Computed values

[GGA-PBEsol] KCa2Cu2 in P-6m2: net magnetic moment = 0.00 μB/formula unit